Simulation summary

r2SCAN run on η-Nb3Fe3N (space group Fd-3m) finished: mean on site force constant (Nb) = 205 N/m, mean on site force constant (Fe) = 172 N/m, mean on site force constant (N) = 239 N/m
r2SCAN run on chalcopyrite TlCuS2 (space group I-42d) finished: mean on site force constant (Tl) = 109 N/m, mean on site force constant (Cu) = 61 N/m, mean on site force constant (S) = 117 N/m
r2SCAN run on tetragonal Al2CS (space group I-42d, tetragonal) finished: mean on site force constant (Al) = 229 N/m, mean on site force constant (C) = 315 N/m, mean on site force constant (S) = 168 N/m
r2SCAN run on orthorhombic Rb2CrO4 (space group Pnma, orthorhombic) finished: mean on site force constant (Rb) = 37 N/m, mean on site force constant (Cr) = 1020 N/m, mean on site force constant (O) = 255 N/m
r2SCAN run on Pr3UO6Cl3 (space group P63/m) finished: mean on site force constant (Pr) = 151 N/m, mean on site force constant (U) = 565 N/m, mean on site force constant (O) = 166 N/m, mean on site force constant (Cl) = 63 N/m
r2SCAN+rVV10 run on triclinic C14H26CoO6 (space group P-1, triclinic) finished: mean on site force constant (Co) = 206 N/m, mean on site force constant (H) = 227 N/m, mean on site force constant (C) = 803 N/m, mean on site force constant (O) = 438 N/m
r2SCAN+rVV10 run on orthorhombic SrCaMgSbAs (space group Cmc2_1, orthorhombic) finished: mean on site force constant (Sr) = 55 N/m, mean on site force constant (Ca) = 76 N/m, mean on site force constant (Mg) = 87 N/m, mean on site force constant (Sb) = 94 N/m, mean on site force constant (As) = 87 N/m
r2SCAN+rVV10 run on rhombohedral K3SbSeS3 (space group R3c, rhombohedral) finished: mean on site force constant (K) = 33 N/m, mean on site force constant (Sb) = 292 N/m, mean on site force constant (Se) = 89 N/m, mean on site force constant (S) = 102 N/m
r2SCAN run on trigonal In4Sb2S9 (space group P-3c1, trigonal) finished: mean on site force constant (In) = 102 N/m, mean on site force constant (Sb) = 93 N/m, mean on site force constant (S) = 93 N/m
r2SCAN run on alpha-AlF3 (space group R-3c, rhombohedral) finished: mean on site force constant (Al) = 394 N/m, mean on site force constant (F) = 184 N/m
r2SCAN run on LiLaS2 (space group P21/c) finished: mean on site force constant (Li) = 49 N/m, mean on site force constant (La) = 119 N/m, mean on site force constant (S) = 91 N/m
r2SCAN run on double perovskite Sr2InReO6 finished: mean on site force constant (Sr) = 101 N/m, mean on site force constant (In) = 267 N/m, mean on site force constant (Re) = 566 N/m, mean on site force constant (O) = 166 N/m